Simulation summary

crystal  space group  theory  result
cubic TiMnPtAl  F-43m  GGA-PBEsol  conventional cell volume 213.9 Å³; number of atoms in the cell 16; volume per atom 13.37 Å³
rhombohedral RbZnH<sub>3</sub>  R3m  r²SCAN  unit cell volume (hexagonal axes, Z = 3) 261.4 Å³
orthorhombic silver tetrachloroaluminate  Cmmm  r²SCAN  volume of the unit cell (12 atoms) 274.3 Å³
tetragonal CdGa<sub>2</sub>  I4/mmm  PET-OMat-S (machine-learned potential)  unit cell volume 123.8 Å³; number of atoms in the cell 6
cubic TaMo<sub>2</sub>  Fd-3m  MS-B86bl  conventional cell volume (24 atoms) 404.8 Å³
monoclinic NiIn<sub>15</sub>Sb<sub>8</sub>P<sub>8</sub>  C2  r²SCAN+rVV10  unit cell volume (64 atoms) 1850 Å³; volume per atom 28.90 Å³
SrLa2CuO5  C2/m  r²SCAN  unit cell volume 275.8 Å³; number of atoms in the cell 18; volume per atom 15.32 Å³
cubic copper tantalum selenide  P-43m  vdW-DF-cx  conventional cell volume (Z = 1) 176.1 Å³
monoclinic MgPtF<sub>6</sub>  C2/m  r²SCAN+rVV10  unit cell volume 194.9 Å³; number of formula units Z 2; volume per atom 12.18 Å³
orthorhombic hexaindium heptasulfide  Pmmn  r²SCAN  unit cell volume 839.5 Å³; number of formula units Z 2
tetragonal BaPd<sub>2</sub>Sb<sub>2</sub>  I4/mmm  DFT-LDA  volume of the unit cell (10 atoms) 238.6 Å³; volume per atom 23.86 Å³
tetragonal Ti<sub>4</sub>VN<sub>5</sub>  I4/m  r²SCAN  volume of the unit cell (Z = 2) 188.2 Å³
B2 CuPd  Pm-3m  r²SCAN  conventional cell volume (2 atoms) 26.46 Å³
Fe3TeI4  P213  r²SCAN+U+rVV10  conventional cell volume 1151 Å³; number of atoms in the cell 32; volume per atom 35.97 Å³
orthorhombic SnSi<sub>3</sub>  Pmn2<sub>1</sub>  GGA-PBEsol  cell volume 188.2 Å³; number of formula units Z 2
Cu2Al2Te3S  C2  HSE  unit cell volume 402.1 Å³; number of atoms in the cell 16
monoclinic LaNbSe<sub>4</sub>  C2/c  r²SCAN  volume of the unit cell (Z = 4) 645.8 Å³
monoclinic TiMoGe<sub>4</sub>  C2/m  GAM  cell volume 180.1 Å³; number of formula units Z 2; volume per atom 15.01 Å³
orthorhombic ordered Ta<sub>2.5</sub>Nb<sub>1.5</sub>Au  Amm2  PET-OMat-S (machine-learned potential)  cell volume V (20 atoms) 361.9 Å³
zinc blende cadmium selenide  F-43m  SCAN  unit cell volume 228.8 Å³; number of formula units Z 4; volume per atom 28.61 Å³
RhGa2  Pnma  r²SCAN  unit-cell volume 178.9 Å³; number of atoms in the cell 12
rhombohedral Lu<sub>8</sub>O<sub>8</sub>H<sub>3</sub>F<sub>5</sub>  R3m  SevenNet-l3i5 (machine-learned potential)  unit cell volume (hexagonal axes, 72 atoms) 885.6 Å³
trigonal Ga<sub>2</sub>BAl<sub>3</sub>N<sub>6</sub>  P31m  PET-OMAD-S (machine-learned potential)  cell volume V (12 atoms) 118.2 Å³
orthorhombic uranyl chloride  Pnma  r²SCAN+rVV10  unit cell volume 414.2 Å³; number of atoms in the cell 20
KBiS2  R-3m  GGA-PBE  conventional cell volume (hexagonal axes) 334.6 Å³; number of formula units Z 3
luzonite Al<sub>0.25</sub>Ga<sub>0.75</sub>As  -  GFN1-xTB (tight binding)  unit cell volume 186.9 Å³; number of atoms in the cell 8
monoclinic Ga<sub>2</sub>AlP<sub>3</sub>  Cm  GFN1-xTB (tight binding)  conventional cell volume 530.6 Å³; number of atoms in the cell 24
trigonal cobalt dibromide  P-3m1  r²SCAN0  unit cell volume 78.60 Å³; number of atoms in the cell 3
trigonal PbSnGe<sub>2</sub>  P3m1  PET-OMat-S (machine-learned potential)  volume of the unit cell 380.7 Å³; number of formula units Z 3
monoclinic Cu<sub>2</sub>ZnGeTe<sub>3</sub>S  Cm  SevenNet-0 (machine-learned potential)  cell volume 409.2 Å³; number of atoms in the cell 16
Zr4Re2N  Fd-3m  r²SCAN  unit cell volume 1916 Å³; number of atoms in the cell 112; volume per atom 17.11 Å³
cubic LaHg<sub>2</sub>MoF<sub>6</sub>  Fm-3m  r²SCAN+U  cell volume (40 atoms) 715.6 Å³; volume per atom 17.89 Å³